First-principles data

crystal & space group & method & result \\
\hline
La$_{2}$Rh$_{2}$In & P4/mbm & DFT-r2SCAN & unscreened plasma energy of free electrons 2.83 eV; least unscreened plasma energy over polarisations 2.46 eV; lowest plasmon 11.46 eV; plasmonic quality −ε1/ε2 at 633 nm 0.14; sunlight absorbed by an opaque piece 40 %; daylight through a 10 nm film 23 % \\
Zr$_{8}$Cu & I4/mmm & DFT-r2SCAN & states at the Fermi level 1.27 per eV per atom \\